Ca5V3O12F in P-1 by DFT (r2SCAN) => mean phonon frequency (Ca) 201 cm-1, mean phonon frequency (V) 429 cm-1, mean phonon frequency (O) 426 cm-1, mean phonon frequency (F) 225 cm-1